antiperovskite PbSr₃O / r2SCAN+rVV10 / formation enthalpy: -1.70 eV/atom
Gd2CoGa8 (P4/mmm) / r²SCAN / Gd 5d contribution to N(EF) in states per eV per Gd atom: 0.37 / Gd 4f contribution to N(EF) in states per eV per Gd atom: 0.070 / Co 3d contribution to N(EF) in states per eV per Co atom: 0.67 / Ga 4s contribution to N(EF) in states per eV per Ga atom: 0.065 / Ga 4p contribution to N(EF) in states per eV per Ga atom: 0.20
orthorhombic BeZnSe₂ (Pna2₁, No. 33) / r²SCAN / specific heat cv at 298 K: 0.376 J g⁻¹ K⁻¹
orthorhombic ZrEr₂S₅ (Pnma, No. 62) / r²SCAN / me*: 0.89 mₑ
tetragonal PdNbZr (P4/nmm, No. 129) / r²SCAN / L* value: 79 / CIELAB a* (+ red, − green): 2 / CIELAB b*: 2 / C* (CIELAB color): 2
tetragonal Rh₂Ba₃O₇ (I4/mmm, No. 139) / r²SCAN / Ba 5p PDOS per atom integrated over occupied states: 5.9 / centre of gravity of the occupied Ba 5p states with respect to the Fermi energy: -11.41 eV / Rh 4d PDOS per atom integrated over occupied states: 7.0 / centre of gravity of the occupied Rh 4d states with respect to the Fermi energy: -3.64 eV / O 2p PDOS per atom integrated over occupied states: 5.1 / centre of gravity of the occupied O 2p states with respect to the Fermi energy: -3.11 eV
BeSeO4 (I-4) / diffusion Monte Carlo on cohesion (with LDA's fixed nodes, against r2SCAN) / cohesive energy correction ΔE_coh from diffusion quantum Monte Carlo: -0.08 eV/atom
MgLa2 (P4/mmm) / r²SCAN / lattice constant a: 3.895 Å / c: 13.28 Å / calculated density: 4.983 g/cc / ⟨dNN⟩: 3.482 Å / La–neighbour distance averaged over the 12 closest atoms: 3.691 Å
tetragonal CdCu₂GeS₄ (I4̄2m, No. 121) / r²SCAN / bandgap at 300 K computed with the r²SCAN functional: 0.65 eV [lab value: CdCu2GeS4 (wurtz-stannite, Pmn21): band gap 2.0 eV (300 K, average or recommended value)]
orthorhombic Al₂NiY (Cmcm, No. 63) / PBEsol / mean formation energy of a set of vacancies: 2.15 eV
Ag2RhCu (P4mm), on the lattice of Ir2RhCu / PBEsol / density of states N(E) averaged over approximately EF ± 0.2 eV: 0.919 states/eV per atom / mean carrier speed at the Fermi energy: 3.278 10⁵ m/s / direction-averaged ωp: 5.256 eV / in-plane Drude plasma frequency: 5.668 eV / free-carrier plasma energy in the c direction: 4.312 eV / direction-averaged resistivity scaling figure of merit (ρ0λ): 8.645 10⁻¹⁶ Ω m²
orthorhombic IrRh₂Cr (Ama2, No. 40) / r²SCAN / principal EFG component Vzz at the Cr site: 0.66 ×10²¹ V/m² / EFG asymmetry (Cr): 0.44 / Cr quadrupolar coupling magnitude: 2.38 MHz / frequency of the uppermost Cr NQR line: 1.23 MHz
orthorhombic Ga₂Sr (Imma, No. 74) / r²SCAN / Ga 4s PDOS per atom integrated over occupied states: 1.2 / centre of gravity of the occupied Ga 4s states with respect to the Fermi energy: -6.60 eV / Ga 4p PDOS per atom integrated over occupied states: 2.5 / centre of gravity of the occupied Ga 4p states with respect to the Fermi energy: -2.75 eV
non-crystalline hafnium zirconium aluminum oxide (Hf₀.₇Zr₀.₂Al₀.₁O₁.₉₅) / r2SCAN+rVV10 (remark: a learned potential made the glass; this method failed its lab check; its conductivities tend to be low) / kAF (T = 100 K): 0.413 W/(m·K) / kAF (T = 150 K): 0.585 W/(m·K) / kAF (T = 200 K): 0.717 W/(m·K) / kAF (T = 250 K): 0.814 W/(m·K) / kAF (T = 400 K): 0.973 W/(m·K) / kAF (T = 500 K): 1.02 W/(m·K)
ML MoSe₂ in contact with NbN (100) / r2SCAN+rVV10 / interlayer distance: 2.89 Å / contact work function: 3.13 eV / change in vacuum level upon adsorption of the 2D material: 1.03 eV
ZrHfO₄ (P2₁, No. 4), Zr 3d core level, reference: zirconium, in space group 194 / r²SCAN / VBM-referenced binding energy (BE): 179.74 eV / XPS binding energy shift: 0.94 eV / initial-state contribution to the core-level shift: -1.17 eV / relaxation contribution to the binding energy shift: 2.11 eV